G₀W₀@HSE06 run on CaGa2SnN4 (space group I-42m, tetragonal) finished: least direct gap by G0W0 from HSE06 = 2.63 eV, excess of the least direct gap over the band gap by G0W0 from HSE06 = 0.00 eV
r2SCAN+rVV10 run on Au(111) on top of TiTc(111) finished: work of separation = 3.58 J/m², shortest distance across = 2.62 Å, contact potential = 1.42 eV
r2SCAN+rVV10 shifted to the HSE06 gap run on Rb2PbHgCl6 (space group R-3, rhombohedral) finished: refractive index at long wavelengths = 1.91, electronic permittivity = 3.65, refractive index at 589 nm = 2.00, birefringence at long wavelengths = 0.044, birefringence at 589 nm = 0.053, Abbe number = 11
BEEF-vdW run on Ti3WAl2C2 (space group P3m1, trigonal), Mo_Ti (site 2 of 3), 1 in 12 finished: density of states within about 0.4 eV of the Fermi level = 0.438 states/eV per atom
DFT-r2SCAN run on RhCu4Zn5 (space group P4/mmm, tetragonal) finished: elastic constant (C11) = 163 GPa, elastic constant (C12) = 136 GPa, elastic constant (C13) = 131 GPa, elastic constant (C33) = 175 GPa, elastic constant (C44) = 96.1 GPa, elastic constant (C66) = 105 GPa
r2SCAN+rVV10 run on Cu4WSe5 (space group P-1, triclinic) finished: formation energy = -0.27 eV per atom
DFT-r2SCAN run on CuCoPtPd (space group Pmmm) finished: calculated band gap = 0.00 eV
r2SCAN with HSE06 band edges run on defect chalcopyrite ZnAl2Se4, Se_i, in the growth that favours it most finished: formation energy with Fermi level in mid gap = 2.20 eV